Formula	Space group	Method	Result
BiCuMgS3	P21/m	DFT (r2SCAN)	effective electron mass at 5° to the c direction 0.37 m_0; electron m* (∥ b) 0.41 m_0; electron effective mass m* along a direction tilted 5° from the reciprocal axis a* 0.88 m_0
monoclinic C$_{4}$H$_{21}$NO$_{6}$	P2$_{1}$/m, monoclinic	r2SCAN+rVV10	m$_{e}$* along [101] 0.75 m_0; electron m* (∥ b) 0.83 m_0; electron effective mass at 7° from [10$\bar{1}$] 1.1 m_0
monoclinic NaLi$_{2}$PaS$_{4}$	P2/m, monoclinic	DFT (r2SCAN)	electron m* (∥ b) 4.8 m_0; m$_{e}$* along [101] 6.5 m_0
NiSeO2	P1	r2SCAN+U	electron effective mass at 7° from [101] 3.7 m_0; effective mass of electrons (21° from the normal to the a–c plane) 6.7 m_0; electron effective mass at 28° from [10$\bar{1}$] 15 m_0
GdMoO4Cl	C2/m	DFT (r2SCAN)	electron effective mass m$_{e}$* at 19° from a 1.3 m_0; electron m* (∥ b) 1.6 m_0; m$_{e}$* at 19° from the ab-plane normal 2.1 m_0
rhombohedral Co$_{3}$VSe$_{4}$	R3m, rhombohedral	DFT (r2SCAN)	effective mass of conduction electrons within the a–b plane 4.3 m_0; effective electron mass in the c direction 19 m_0
orthorhombic C$_{2}$H$_{6}$Se$_{2}$	Fdd2, orthorhombic	r2SCAN+rVV10	electron m* (∥ b) 0.20 m_0; effective electron mass in the c direction 2.1 m_0
triclinic Ag$_{4}$GeO$_{4}$	P$\bar{1}$, triclinic	DFT (r2SCAN)	effective electron mass at 5° to the c direction 0.40 m_0; electron effective mass at 13° from [1$\bar{1}$0] 0.43 m_0; electron effective mass at 24° from [110] 0.56 m_0
Ti2O(PO4)2·2H2O	P-1	DFT (r2SCAN)	electron effective mass at 16° from [1$\bar{1}$1] 5.5 m_0; electron effective mass at 25° from [11$\bar{1}$] 11 m_0
K2TbPuTe4	P2/m	r2SCAN+rVV10	electron m* (∥ b) 5.5 m_0; effective mass of electrons along the crystallographic a axis 16 m_0; conduction-band effective mass normal to the (001) plane 49 m_0
Eu(NH3)(BH4)2	Pnma	DFT (r2SCAN)	effective mass of electrons along the crystallographic a axis 1.2 m_0; effective electron mass in the c direction 1.8 m_0; electron m* (∥ b) 2.1 m_0
triclinic KCu$_{2}$TcCl$_{8}$	P$\bar{1}$, triclinic	r2SCAN+rVV10	electron effective mass at 4° from [011] 8.5 m_0; electron effective mass at 17° from [01$\bar{1}$] 12 m_0; electron effective mass m* along a direction tilted 6° from the reciprocal axis a* 20 m_0
LiTl2SbSe4	I-4	r2SCAN+rVV10	effective mass of conduction electrons within the a–b plane 0.98 m_0; effective electron mass in the c direction 0.51 m_0
rhombohedral Na$_{4}$H$_{3}$Cl	R$\bar{3}$m, rhombohedral	DFT (r2SCAN)	effective mass of conduction electrons within the a–b plane 0.47 m_0; effective electron mass in the c direction 0.93 m_0
monoclinic CsAu(N$_{3}$)$_{4}$	C2/c, monoclinic	DFT (r2SCAN)	electron effective mass at 8° from [10$\bar{1}$] 2.3 m_0; electron m* (∥ b) 6.5 m_0; electron effective mass at 20° from [101] 18 m_0
MgMnSiO$_{4}$ olivine	-	r2SCAN+U	electron m* (∥ b) 0.42 m_0; effective mass of electrons along the crystallographic a axis 0.43 m_0; effective electron mass in the c direction 0.44 m_0